Calculated properties

| Crystal | Symmetry | experiment | Method | Remark | Result |
|---|---|---|---|---|---|
| LaO(OH) | P21/m | - | r2SCAN | - | absolute value of eQV_zz/h at the hydrogen nucleus 0.316 MHz; maximum hydrogen nuclear quadrupole resonance (NQR) frequency 0.237 MHz |
| intermetallic Zr3CuAu5Al3 | Imm2, no. 44 | - | EAM (force field) | - | volume per atom 18.8 Å³/atom |
| Au3VSe4 (gold vanadium selenide) | P-43m, no. 215 | - | LDA | - | lowest zone-centre optic mode frequency (negative when imaginary) 32.88 cm-1 |
| shandite-type Pd3Pb2S2 | - | Pd3Pb2S2 (laflammeite, monoclinic): density = 9.41 g/cm³ (natural mineral, calculated from X-ray cell) | r2SCAN | - | crystallographic density Dx 9.09 g/cc; energy above the convex hull of competing phases 9 meV per atom; E_coh 3.89 eV/atom; DOS at EF 0.26 per eV per atom |
| Fe2V(PO4)3 | C2/c, no. 15 | - | r²SCAN+U | - | me* (DOS) 24 m₀; Nc at 300 K 3e+21 per cm³; separation between the lowest conduction band and the next one of the same spin 0.77 eV; effective hole mass 34 m₀; mh* (DOS) 15 m₀; effective density of states for holes at T = 300 K 1.5e+21 per cm³ |
| Sr2Pt4Si2As | I-4m2 | - | r2SCAN | - | As 4p electron count per atom (filled states) 3.9; centre of gravity of the occupied As 4p states with respect to the Fermi energy -3.64 eV |
| Ag2AuS2 (silver gold sulfide) | I4/mmm, no. 139 | - | r²SCAN+rVV10 | metallic, and in good metals electrons carry most of the heat | K/μ 4.60; longitudinal wave velocity 3.22 km s⁻¹; transverse sound velocity 1.32 km s⁻¹; Debye-averaged speed of sound 1.50 km s⁻¹; Debye characteristic temperature 163 K; minimum lattice contribution to the thermal conductivity 0.44 W m⁻¹ K⁻¹ |
| Sc2Zr3C2O4 | P-3m1, no. 164 | - | r2SCAN | - | volume per atom 12.0 Å³/atom |
| MnN4H8Cl2 | C2/m | - | HSE06 | - | computed VBM–CBM gap 4.96 eV |
| TeS | P1, no. 1 | - | HSE06 with spin–orbit coupling | - | Seebeck coefficient S of the undoped material in its most conductive direction at 600 K 816 μV/K; Seebeck coefficient S of the undoped material in its most conductive direction at 900 K 610 μV/K; S (undoped, third-best conducting axis, 900 K) -45 μV/K |
| Mg2GaTaN4 (magnesium gallium tantalum nitride) | Pmn21, no. 31 | - | r2SCAN | - | constant-volume specific heat (Cv, 298 K) 0.400 J g⁻¹ K⁻¹ |
| intermetallic Sc4TiAl5 | P4/mmm, no. 123 | - | r2SCAN | - | normalized volume derivative of the magnetic moment, (V/M)(dM/dV) 2.43; bulk modulus (K) 84.7 GPa |
| NaPaRu8P24 (sodium protactinium ruthenium phosphide) | Pm-3, no. 200 | - | r2SCAN | - | computed VBM–CBM gap 0.00 eV |
| 3BS (Pb4O2(SO4)(OH)2) | - | - | r²SCAN+rVV10 and r²SCAN | - | electron Fröhlich parameter αe 3.63; electron polaron binding energy Ep 137 meV; electron effective mass including polaronic renormalisation 2.1 m₀; valence-band Fröhlich constant 6.83; average longitudinal optical (LO) phonon energy 36 meV |
| intermetallic CaCu | R-3m, no. 166 | - | r²SCAN+rVV10 | - | λ at the reflectance dip 410 nm; dip reflectivity R_dip 37 % |
| YPt3Ge (yttrium platinum germanide) | P4mm, no. 99 | - | MACE-MPA-0 (machine-learned potential) | - | bulk modulus 115 GPa |